Computed values

Compound; Symmetry; Theory; Remark; Result
HoPt5Si; P4/mmm; r2SCAN; 4f moments left out; total magnetic moment 0.00 μB per formula unit
SrZn2P2; I4/mmm; r2SCAN; -; magnetic moment 0.00 μB/formula unit
Li5AlO4; Pbca; r2SCAN; -; net magnetic moment 0.00 μB per formula unit
Sc5Co2Te; I4/mcm; r2SCAN; -; net magnetisation 1.05 μB per formula unit
Cs2AgAlBr6; Fm-3m; HSE06; -; magnetic moment per formula unit 0.00 μB
MgBeSi2As4; I-4; HSE06; -; total spin moment 0.00 μB/formula unit
NaPtPb2; Cmcm; revTPSS; -; total magnetic moment per formula unit 0.00 μB
Ni3Pt; Fm-3m; revPBE; another spin order may be lower; total magnetic moment per formula unit 2.12 μB
Li2AgIn; F-43m; r2SCAN; -; total magnetic moment per formula unit 0.00 μB
Cu3ScO6; C2/m; r²SCAN+U+rVV10; -; total spin moment per formula unit 0.00 μB
LaPdSn; P63mc; r2SCAN; -; net moment 0.00 μB/formula unit
CoNi3Al4; Im-3m; r2SCAN; -; M_tot per f.u. 1.48 Bohr magnetons
MoCoPt2; Cmcm; r2SCAN; other calculations of this phase find no net moment; net magnetic moment 2.33 μB/formula unit
Mn3Co2PtNi2; Fmm2; PBEsol; doubtful; net magnetisation 0.00 μB per formula unit
AgNpO4; R-3m; r2SCAN; -; total spin moment 0.00 μB/formula unit
Cu2O(SeO4); C2/m; r²SCAN+U; -; total spin moment 0.00 μB per formula unit
EuCuTeF; P4/nmm; r2SCAN; -; magnetic moment 7.0 μB per formula unit
EuMn4P12; Im-3; PBE+U; another spin order may be lower; net magnetic moment 1.21 μB per formula unit
Ho3ScO6; Ia-3; HSE06; 4f moments left out; total spin moment 0.00 μB per formula unit
HfVSn3S10; P3m1; HLE17; another spin order may be lower; total spin moment 1.00 μB per formula unit
Ba8Zr3Ta4O24; Cmmm; r2SCAN; -; M_tot per f.u. 0.00 Bohr magnetons
TaNbS; P4/nmm; LDA; -; magnetic moment per formula unit 0.00 μB
Mg2CuZn; Fm-3m; r2SCAN; -; total magnetic moment 0.00 μB per formula unit
ZnGaTeCl3; C2/m; optB86b-vdW; -; total magnetic moment 0.00 μB/formula unit
Ag3Zn4Fe3S10; Pmm2; r2SCAN; -; total magnetic moment 0.00 μB per formula unit
Ho6P5; C2/m; r²SCAN+rVV10; 4f moments left out; net magnetisation 0.00 μB per formula unit
HfIr2; P63/mmc; r2SCAN; -; net moment 0.00 μB/formula unit
Zr2TiCrN4; P2/m; PBE; -; net moment 0.00 μB/formula unit
Zr5Ti2In5; C2/m; r2SCAN; -; net moment 0.00 μB/formula unit
Ru2B; P-6m2; r2SCAN; -; M_tot per f.u. 0.00 Bohr magnetons
BiCu4O4; P4/nmm; r²SCAN+rVV10; -; magnetic moment 0.00 μB/formula unit
CrHfCN; P21/c; PBEsol; "doubtful: it relaxed to a cell whose proportions differ from the given one's by over 8%; another spin order may be lower"; M_tot per f.u. 1.01 Bohr magnetons